First-principles data

Zr4S2Te5Se [P1] / rVV10 (remark: doubtful: it relaxed to a cell whose proportions differ from the given one's by over 8%) / unit cell volume 349.9 Å³ / number of formula units Z 1
LiTiPb2O6 [R3] / r2SCAN meta-GGA / cell volume (hexagonal axes, 30 atoms) 378.3 Å³
PtCu [Pm-3m] / DFT-LDA / unit cell volume (Z = 1) 25.67 Å³
RbMnCrSe2 [I-4m2] / HSE06 hybrid DFT / unit-cell volume (Z = 2) 258.3 Å³ / volume per atom 25.83 Å³